Calculated properties

Formula & Space group & System & Theory & Remark & Result \\
\hline
rock salt MgSe & - & under uniaxial strain of +3% in the [110] direction, other dimensions fixed & RPBE+D3+SOC & - & m$_{h}$* (harmonic average over directions) 0.338 mₑ; E(ε) − E(0) 6.589 meV per atom; uniaxial tensile stress (negative in compression) 3.353 GPa \\
Li$_{3}$Sb & Fm-3m & biaxially strained by +1.6% in the (001) plane, cell otherwise fixed & MS2 & - & m$_{h}$* (harmonic average over directions) 0.302 mₑ; E(ε) − E(0) 2.044 meV per atom; direction-averaged in-plane stress σ$_{ip}$ (positive for tension) 1.157 GPa \\
Al$_{3}$Y$_{3}$In$_{2}$N$_{8}$ & Cm & - & PBEsol & doubtful & m$_{h}$* (harmonic average over directions) 1.569 mₑ \\
Cu$_{3}$In$_{2}$YO$_{6}$ & C2/m & - & LDA & doubtful & m$_{h}$* (harmonic average over directions) 2.752 mₑ \\